Simulation summary

According to PET-OMat-S (machine-learned potential), zinc-blende AlSb has a volume of the conventional unit cell (8 atoms) of 241.8 Å³ and a volume per atom of 30.22 Å³.
At the DFT (PBEsol) level, Ti2AlSiGe (space group Imm2) shows a volume of the unit cell of 152.4 Å³ and a number of atoms in the cell of 10.
At the DFT (r2SCAN) level, NiAuSn (space group F4̄3m) shows a volume of the unit cell (12 atoms) of 230.8 Å³.
According to DFT (r2SCAN), MgZrCuAu (space group F4̄3m) has a unit cell volume (Z = 4) of 278.9 Å³ and a volume per atom of 17.43 Å³.
According to DFT (r2SCAN), Ta₂GeSiAs₂ (space group P4̄m2) has a unit cell volume of 98.94 Å³, a number of atoms in the cell of 6 and a volume per atom of 16.49 Å³.
According to DFT (PBEsol), Al₂Ga₂PAs₂Sb (space group P1) has a volume of the conventional unit cell (8 atoms) of 188.3 Å³ and a volume per atom of 23.54 Å³.
At the r2SCAN+U level, MgMnV₂O₈ (space group C2/m) shows a cell volume V (24 atoms) of 278.6 Å³.
According to MACE-MPA-0 (machine-learned potential), CaPd₂GeSi (space group P4/nmm) has a unit cell volume of 185.4 Å³, a number of atoms in the cell of 10 and a volume per atom of 18.54 Å³.
At the r2SCAN+rVV10 level, Na5AgBi2 (space group I-42d) shows a volume of the conventional unit cell (Z = 4) of 808.6 Å³.
At the DFT (r2SCAN) level, Na₂WO₄ (space group Fddd) shows a unit cell volume of 845.6 Å³ and a number of formula units Z of 8.
At the DFT (LDA) level, Ca₂CdI₆ (space group C2/m) shows a cell volume (18 atoms) of 656.0 Å³ and a volume per atom of 36.44 Å³.
According to PET-OMat-S (machine-learned potential), CuMoO₄-III (space group P1̄) (remark: not the ground state) has a volume of the unit cell of 141.3 Å³ and a number of formula units Z of 2.
At the DFT (r2SCAN) level, Mo₂ZrN (space group Cmmm) shows a unit-cell volume of 117.8 Å³, a number of atoms in the cell of 8 and a volume per atom of 14.73 Å³.
According to PET-OMat-S (machine-learned potential), Ga₄P₃Sb (space group Cm) has a unit cell volume of 367.1 Å³, a number of formula units Z of 2 and a volume per atom of 22.94 Å³.
According to r2SCAN-L, Ta₂MoCN₂ (space group Ama2) has a unit cell volume (24 atoms) of 274.6 Å³.
At the SCAN level, Fe₄Si₅Ge₃ (space group C2) shows a cell volume V of 360.9 Å³ and a number of formula units Z of 2.
At the PET-MAD-S 1.6 (machine-learned potential) level, Na2SCl4IBr (space group I4) shows a cell volume (18 atoms) of 516.0 Å³ and a volume per atom of 28.67 Å³.
At the DFT (PBEsol) level, In2Al5As5Sb2 (space group R3m) shows a conventional cell volume (hexagonal axes) of 1088 Å³ and a number of atoms in the cell of 42.
At the PET-OMat-S (machine-learned potential) level, Cs₂U₂O₇ (space group C2/m) shows a volume of the conventional unit cell (22 atoms) of 452.9 Å³ and a volume per atom of 20.59 Å³.
At the hybrid DFT (HSE06) level, BaBi2Al2O7 (space group R32) shows a volume of the unit cell (hexagonal axes, 36 atoms) of 641.1 Å³.
According to SOGGA, SrNbF₆ (space group Fm3̄m) has a unit cell volume of 668.0 Å³ and a number of formula units Z of 4.
According to PET-OMAD-S (machine-learned potential), TlInCl3 (space group R3) has a unit cell volume (hexagonal axes) of 931.0 Å³ and a number of atoms in the cell of 30.
According to MACE-MPA-0 (machine-learned potential), NbPd₆Sn (space group P4/mmm) has a volume of the unit cell (8 atoms) of 129.3 Å³.
At the PET-OMat-S (machine-learned potential) level, MgMo₅Se₈ (space group F4̄3m) shows a unit cell volume (56 atoms) of 1219 Å³.